Calculated properties

Formula, Space group, System, Functional, Remark, Result, expt.
Pt12Mn3Ta, P4/mmm, -, r²SCAN + spin-orbit coupling, -, "orbital moments (spins along c, Ta) 0.000 μB", -
BaSrCa2Rh, P4/mmm, -, r²SCAN, -, field gradient Vzz (Ba) -3.79 ×10²¹ V/m²; field gradient's asymmetry (Ba) 0.00; quadrupole coupling size (Ba) 21.6 MHz; highest NQR line (Ba) 10.8 MHz; field gradient Vzz (Sr) -0.86 ×10²¹ V/m²; field gradient's asymmetry (Sr) 0.00, -
AlYbLiF6, P-31c, -, r²SCAN, -, "electrons per atom (filled shells, Yb 5d) 0.6; band centre from the valence band top (filled shells, Yb 5d) -9.81 eV; electrons per atom (filled shells, Yb 4f) 14; band centre from the valence band top (filled shells, Yb 4f) -0.04 eV; electrons per atom (filled shells, Al 3p) 0.5; band centre from the valence band top (filled shells, Al 3p) -10.77 eV", -
CoAuS2, R-3m, "Mn-on-Co substitution, on 1 of 7 sublattice sites", GGA-PBEsol, "doubtful: the moment doesn't fit the electron count, so bands are partly filled on this k-mesh", net spin moment of the cell 2.444 μB; largest spin moment on one atom 2.251 μB, -
"a-SiMgON (37.3 at.% Si, 5.1 at.% Mg, 13.2 at.% O and 44.3 at.% N)", -, -, r²SCAN with HSE06's shift, a learned potential made the glass, theoretical Tauc gap 4.660 eV; refractive index at 633 nm 1.924, -
ZnAlBS4, I-4, electrons, HSE06 + spin-orbit coupling, -, Seebeck coefficient at 600 K (doping 1e+18 per cm³) -532 μV/K; Seebeck coefficient at 600 K (doping 1e+19 per cm³) -339 μV/K; Seebeck coefficient at 600 K (doping 1e+20 per cm³) -183 μV/K; Seebeck coefficient at 600 K (doping 1e+21 per cm³) -83 μV/K, -
α-MoO3, Pnma, -, r²SCAN0, -, highest phonon at Γ with LO-TO splitting 1127 cm⁻¹, -
Ti8O15, C2/m, -, r²SCAN, -, formation energy -3.2 eV/atom, Ti8O15 (P-1): formation enthalpy -7105 kJ/mol (298 K)
MnRb2SiS4, Fddd, -, r²SCAN+rVV10 shifted to the HSE06 gap, -, refractive index at long wavelengths 1.92; electronic permittivity 3.68; refractive index at 589 nm 1.97; birefringence at long wavelengths 0.110; birefringence at 589 nm 0.125; Abbe number 27, -
ordered Mg0.5Hg0.5S, R-3m, at a pressure of 2 GPa, GGA-PBEsol, without LO-TO splitting, highest zone-center phonon 395 cm-1, -
Nb2PbSrO8, C2/m, -, HSE12s, -, theoretical band gap 4.7 eV, -
Ta2Fe3Co, R-3m, -, r²SCAN, -, elastic constant (C11) 337 GPa; elastic constant (C12) 149 GPa; elastic constant (C13) 124 GPa; elastic constant (C33) 370 GPa; elastic constant (C44) 63.7 GPa; elastic constant (C14) 11.6 GPa, -
cubic TiCoSb(110) with a rhombohedral CuAlO2(01-12) overlayer, -, -, r²SCAN+rVV10, -, work of separation 1.72 J/m²; shortest distance across 2.08 Å; interface dipole -0.41 eV, -
Ni7Mn3Ge2, I4/mmm, -, r²SCAN, -, states at the Fermi level per eV per atom of its element (Mn 3d) 0.14; states at the Fermi level per eV per atom of its element (Ni 3d) 0.48; states at the Fermi level per eV per atom of its element (Ge 4s) 0.054; states at the Fermi level per eV per atom of its element (Ge 4p) 0.23, -
Ba3SeS2, C2/c, -, r²SCAN+rVV10, -, nearest neighbours (Ba–S) 3.17 Å; nearest neighbours (Ba–Se) 3.25 Å, -
AuY, Cmcm, -, GGA-PBEsol, -, density 10.30 g/cm³; mean distance to the nearest neighbour 2.973 Å; lattice constant a 3.690 Å; lattice constant b 10.85 Å; lattice constant c 4.606 Å; mean distance from the Au site to its 2 nearest neighbours 2.970 Å, -
GaAg3Y4, R-3m, -, r²SCAN, -, "electrons per atom (filled shells, Ga 4p) 2.7; band centre from the Fermi level (filled shells, Ga 4p) -1.84 eV", -
Cu5Sn, Cmmm, "(100) surface, 5.7 Å film", HSE, doubtful: it includes the strain energy of another functional's geometry, surface energy 1.2 J/m2, -
Ti2Mn2LaSr3O12, P1, -, r²SCAN+U, -, distance to the next valence band of its spin 0.93 eV, -
Ga2ZnSeSTe2, P1, -3% biaxial (100) strain at constant perpendicular cell length, r²SCAN, -, "energy relative to the unstrained cell 15.82 meV/atom; mean in-plane stress, positive in tension -3.383 GPa", -
Ba4Au3Ga, Pmm2, -, r²SCAN, -, formation energy -0.7 eV/atom, -
CrLi2F6, P21/c, element: Cr, r²SCAN+U (U by linear response), -, "band gap by r2SCAN+U, with its own U and no V 2.57 eV", -
BeCd3Te4, I-42m, -, r²SCAN+rVV10 and r²SCAN, -, electron Frohlich coupling 0.340; electron polaron binding 7.5 meV; electron polaron mass 0.13 m_e; hole Frohlich coupling 0.632; hole polaron binding 14 meV; hole polaron mass 0.49 m_e, -
Pt2ThAc, R-3m, -, r²SCAN, -, formation energy -1.3 eV/atom, -